Calculated properties

AgGa(SeO4)2 (C2/m) was studied in r2SCAN, where its vibrational entropy at 50 K equals 31 J/(mol K), its vibrational entropy at 100 K equals 86 J/(mol K), its vibrational entropy at 200 K equals 186 J/(mol K), its vibrational entropy at 298 K equals 266 J/(mol K), its vibrational entropy at 600 K equals 440 J/(mol K) and its vibrational entropy at 1000 K equals 584 J/(mol K).

Within r2SCAN, LiLa2RuO6 (P21/c) is found to have a vibrational entropy at 50 K of 16 J/(mol K), a vibrational entropy at 100 K of 56 J/(mol K), a vibrational entropy at 200 K of 141 J/(mol K), a vibrational entropy at 298 K of 214 J/(mol K), a vibrational entropy at 600 K of 368 J/(mol K) and a vibrational entropy at 1000 K of 490 J/(mol K).

Sr2PtAlO6 (P-1) was studied in r2SCAN, where its vibrational entropy at 50 K equals 13 J/(mol K), its vibrational entropy at 100 K equals 53 J/(mol K), its vibrational entropy at 200 K equals 141 J/(mol K), its vibrational entropy at 298 K equals 213 J/(mol K), its vibrational entropy at 600 K equals 366 J/(mol K) and its vibrational entropy at 1000 K equals 488 J/(mol K).

Within r2SCAN, Dy3GaO6 (Cmc21) is found to have a vibrational entropy at 50 K of 15 J/(mol K), a vibrational entropy at 100 K of 56 J/(mol K), a vibrational entropy at 200 K of 141 J/(mol K), a vibrational entropy at 298 K of 213 J/(mol K), a vibrational entropy at 600 K of 366 J/(mol K) and a vibrational entropy at 1000 K of 488 J/(mol K).

CuAl5Se8 (C2) was studied in r2SCAN, where its vibrational entropy at 50 K equals 53 J/(mol K), its vibrational entropy at 100 K equals 154 J/(mol K), its vibrational entropy at 200 K equals 322 J/(mol K), its vibrational entropy at 298 K equals 442 J/(mol K), its vibrational entropy at 600 K equals 673 J/(mol K) and its vibrational entropy at 1000 K equals 848 J/(mol K).

Within r2SCAN+rVV10, InSb3F18 (P-3c1) is found to have a vibrational entropy at 50 K of 64 J/(mol K), a vibrational entropy at 100 K of 178 J/(mol K), a vibrational entropy at 200 K of 387 J/(mol K), a vibrational entropy at 298 K of 550 J/(mol K), a vibrational entropy at 600 K of 889 J/(mol K) and a vibrational entropy at 1000 K of 1157 J/(mol K).

Within r2SCAN, Ba3In2(PO4)4 (P21/c) is found to have a vibrational entropy at 50 K of 50 J/(mol K), a vibrational entropy at 100 K of 155 J/(mol K), a vibrational entropy at 200 K of 348 J/(mol K), a vibrational entropy at 298 K of 505 J/(mol K), a vibrational entropy at 600 K of 850 J/(mol K) and a vibrational entropy at 1000 K of 1142 J/(mol K).

CaFe3O5 (Cmcm) was studied in r2SCAN+U, where its vibrational entropy at 50 K equals 6.3 J/(mol K), its vibrational entropy at 100 K equals 34.2 J/(mol K), its vibrational entropy at 200 K equals 108.0 J/(mol K), its vibrational entropy at 298 K equals 172.8 J/(mol K), its vibrational entropy at 600 K equals 311.4 J/(mol K) and its vibrational entropy at 1000 K equals 422.1 J/(mol K).

MgFe2SnO6 (R3) was studied in r2SCAN+U, where its vibrational entropy at 50 K equals 6 J/(mol K), its vibrational entropy at 100 K equals 30 J/(mol K), its vibrational entropy at 200 K equals 100 J/(mol K), its vibrational entropy at 298 K equals 167 J/(mol K), its vibrational entropy at 600 K equals 316 J/(mol K) and its vibrational entropy at 1000 K equals 437 J/(mol K).

Ca2P2Se6 (P21/c) was studied in r2SCAN, where its vibrational entropy at 50 K equals 50 J/(mol K), its vibrational entropy at 100 K equals 136 J/(mol K), its vibrational entropy at 200 K equals 264 J/(mol K), its vibrational entropy at 298 K equals 352 J/(mol K), its vibrational entropy at 600 K equals 517 J/(mol K) and its vibrational entropy at 1000 K equals 643 J/(mol K).

LiAlB14 (Imma) was studied in r2SCAN, where its vibrational entropy at 50 K equals 3 J/(mol K), its vibrational entropy at 100 K equals 16 J/(mol K), its vibrational entropy at 200 K equals 62 J/(mol K), its vibrational entropy at 298 K equals 123 J/(mol K), its vibrational entropy at 600 K equals 307 J/(mol K) and its vibrational entropy at 1000 K equals 483 J/(mol K).

Within r2SCAN+rVV10, Ba4Bi2O (I4mm) is found to have a vibrational entropy at 50 K of 77.0 J/(mol K), a vibrational entropy at 100 K of 165.9 J/(mol K), a vibrational entropy at 200 K of 274.4 J/(mol K), a vibrational entropy at 298 K of 341.6 J/(mol K), a vibrational entropy at 600 K of 461.3 J/(mol K) and a vibrational entropy at 1000 K of 550.2 J/(mol K).

Within r2SCAN+rVV10, CdBeTe2 (Pmc21) is found to have a vibrational entropy at 50 K of 26.0 J/(mol K), a vibrational entropy at 100 K of 62.0 J/(mol K), a vibrational entropy at 200 K of 113.2 J/(mol K), a vibrational entropy at 298 K of 148.0 J/(mol K), a vibrational entropy at 600 K of 214.4 J/(mol K) and a vibrational entropy at 1000 K of 264.4 J/(mol K).

Rb2PtC2 (P-3m1) was studied in r2SCAN, where its vibrational entropy at 50 K equals 39.5 J/(mol K), its vibrational entropy at 100 K equals 84.0 J/(mol K), its vibrational entropy at 200 K equals 142.0 J/(mol K), its vibrational entropy at 298 K equals 181.5 J/(mol K), its vibrational entropy at 600 K equals 258.5 J/(mol K) and its vibrational entropy at 1000 K equals 318.5 J/(mol K).

Within r2SCAN, Cu2CdGeTeS3 (Cm) is found to have a vibrational entropy at 50 K of 40.8 J/(mol K), a vibrational entropy at 100 K of 105.6 J/(mol K), a vibrational entropy at 200 K of 208.8 J/(mol K), a vibrational entropy at 298 K of 280.0 J/(mol K), a vibrational entropy at 600 K of 414.4 J/(mol K) and a vibrational entropy at 1000 K of 514.4 J/(mol K).

Ag2NiF4 (Pbam) was studied in r2SCAN+U, where its vibrational entropy at 50 K equals 28.7 J/(mol K), its vibrational entropy at 100 K equals 76.3 J/(mol K), its vibrational entropy at 200 K equals 158.2 J/(mol K), its vibrational entropy at 298 K equals 217.7 J/(mol K), its vibrational entropy at 600 K equals 332.5 J/(mol K) and its vibrational entropy at 1000 K equals 420.0 J/(mol K).

Tl4SiS4 (Cc) was studied in r2SCAN+rVV10, where its vibrational entropy at 50 K equals 108.9 J/(mol K), its vibrational entropy at 100 K equals 202.5 J/(mol K), its vibrational entropy at 200 K equals 324.9 J/(mol K), its vibrational entropy at 298 K equals 405.0 J/(mol K), its vibrational entropy at 600 K equals 555.3 J/(mol K) and its vibrational entropy at 1000 K equals 668.7 J/(mol K).

Cu2AuF8 (P-1) was studied in r2SCAN+rVV10, where its vibrational entropy at 50 K equals 31 J/(mol K), its vibrational entropy at 100 K equals 86 J/(mol K), its vibrational entropy at 200 K equals 192 J/(mol K), its vibrational entropy at 298 K equals 278 J/(mol K), its vibrational entropy at 600 K equals 452 J/(mol K) and its vibrational entropy at 1000 K equals 588 J/(mol K).

Within r2SCAN+U, FeP3O11 (C2/c) is found to have a vibrational entropy at 50 K of 20 J/(mol K), a vibrational entropy at 100 K of 58 J/(mol K), a vibrational entropy at 200 K of 148 J/(mol K), a vibrational entropy at 298 K of 231 J/(mol K), a vibrational entropy at 600 K of 426 J/(mol K) and a vibrational entropy at 1000 K of 597 J/(mol K).

Ba3Cu2Zn2As4 (P-3m1) was studied in r2SCAN+rVV10, where its vibrational entropy at 50 K equals 57 J/(mol K), its vibrational entropy at 100 K equals 172 J/(mol K), its vibrational entropy at 200 K equals 336 J/(mol K), its vibrational entropy at 298 K equals 440 J/(mol K), its vibrational entropy at 600 K equals 628 J/(mol K) and its vibrational entropy at 1000 K equals 768 J/(mol K).

Within r2SCAN+rVV10, CuVO4 (Imma) is found to have a vibrational entropy at 50 K of 5.4 J/(mol K), a vibrational entropy at 100 K of 23.4 J/(mol K), a vibrational entropy at 200 K of 66.0 J/(mol K), a vibrational entropy at 298 K of 104.4 J/(mol K), a vibrational entropy at 600 K of 190.2 J/(mol K) and a vibrational entropy at 1000 K of 262.2 J/(mol K).

Within r2SCAN+rVV10, ordered ZnTe0.5Se0.5 (P3m1) is found to have a vibrational entropy at 50 K of 11.8 J/(mol K), a vibrational entropy at 100 K of 30.6 J/(mol K), a vibrational entropy at 200 K of 59.0 J/(mol K), a vibrational entropy at 298 K of 77.6 J/(mol K), a vibrational entropy at 600 K of 111.8 J/(mol K) and a vibrational entropy at 1000 K of 137.0 J/(mol K).

D019 Fe3Ge (P63/mmc) was studied in r2SCAN, where its vibrational entropy at 50 K equals 7.6 J/(mol K), its vibrational entropy at 100 K equals 34.0 J/(mol K), its vibrational entropy at 200 K equals 84.8 J/(mol K), its vibrational entropy at 298 K equals 120.8 J/(mol K), its vibrational entropy at 600 K equals 187.6 J/(mol K) and its vibrational entropy at 1000 K equals 238.0 J/(mol K).

Nb2Co2GaSb (I-42d) was studied in r2SCAN, where its vibrational entropy at 50 K equals 8.4 J/(mol K), its vibrational entropy at 100 K equals 42.6 J/(mol K), its vibrational entropy at 200 K equals 114.6 J/(mol K), its vibrational entropy at 298 K equals 167.4 J/(mol K), its vibrational entropy at 600 K equals 267.0 J/(mol K) and its vibrational entropy at 1000 K equals 342.6 J/(mol K).

Within r2SCAN+rVV10, K4BeAs2 (R-3m) is found to have a vibrational entropy at 50 K of 49.0 J/(mol K), a vibrational entropy at 100 K of 122.5 J/(mol K), a vibrational entropy at 200 K of 220.5 J/(mol K), a vibrational entropy at 298 K of 284.2 J/(mol K), a vibrational entropy at 600 K of 401.1 J/(mol K) and a vibrational entropy at 1000 K of 489.3 J/(mol K).

Ti2FeNiSb2 (R3m) was studied in r2SCAN, where its vibrational entropy at 50 K equals 9.0 J/(mol K), its vibrational entropy at 100 K equals 43.2 J/(mol K), its vibrational entropy at 200 K equals 114.0 J/(mol K), its vibrational entropy at 298 K equals 166.2 J/(mol K), its vibrational entropy at 600 K equals 265.8 J/(mol K) and its vibrational entropy at 1000 K equals 340.8 J/(mol K).

Rh2O3(III)-type In2O3 was studied in r2SCAN, where its vibrational entropy at 50 K equals 6.5 J/(mol K), its vibrational entropy at 100 K equals 25.5 J/(mol K), its vibrational entropy at 200 K equals 67.5 J/(mol K), its vibrational entropy at 298 K equals 103.5 J/(mol K), its vibrational entropy at 600 K equals 180.5 J/(mol K) and its vibrational entropy at 1000 K equals 242.0 J/(mol K). As measured, In2O3 (Ia-3) has a standard entropy of 24.9 cal/(mol K) (298 K).

Within r2SCAN, Sc2IrO6 (P42/mnm) is found to have a vibrational entropy at 50 K of 7.2 J/(mol K), a vibrational entropy at 100 K of 32.4 J/(mol K), a vibrational entropy at 200 K of 98.1 J/(mol K), a vibrational entropy at 298 K of 158.4 J/(mol K), a vibrational entropy at 600 K of 291.6 J/(mol K) and a vibrational entropy at 1000 K of 401.4 J/(mol K).

Tm2Ge2O7 (P41212) was studied in r2SCAN, where its vibrational entropy at 50 K equals 15 J/(mol K), its vibrational entropy at 100 K equals 57 J/(mol K), its vibrational entropy at 200 K equals 146 J/(mol K), its vibrational entropy at 298 K equals 220 J/(mol K), its vibrational entropy at 600 K equals 382 J/(mol K) and its vibrational entropy at 1000 K equals 514 J/(mol K).

Within r2SCAN, TiCoBi (F-43m) is found to have a vibrational entropy at 50 K of 9.0 J/(mol K), a vibrational entropy at 100 K of 29.7 J/(mol K), a vibrational entropy at 200 K of 67.8 J/(mol K), a vibrational entropy at 298 K of 94.5 J/(mol K), a vibrational entropy at 600 K of 144.9 J/(mol K) and a vibrational entropy at 1000 K of 182.7 J/(mol K).

Ag2CuAsO4 (P1) was studied in r2SCAN, where its vibrational entropy at 50 K equals 36.8 J/(mol K), its vibrational entropy at 100 K equals 90.4 J/(mol K), its vibrational entropy at 200 K equals 173.6 J/(mol K), its vibrational entropy at 298 K equals 234.4 J/(mol K), its vibrational entropy at 600 K equals 358.4 J/(mol K) and its vibrational entropy at 1000 K equals 456.0 J/(mol K).

Within r2SCAN+rVV10, AgAlTeSe (I212121) is found to have a vibrational entropy at 50 K of 32.8 J/(mol K), a vibrational entropy at 100 K of 70.4 J/(mol K), a vibrational entropy at 200 K of 124.4 J/(mol K), a vibrational entropy at 298 K of 160.4 J/(mol K), a vibrational entropy at 600 K of 227.6 J/(mol K) and a vibrational entropy at 1000 K of 278.0 J/(mol K).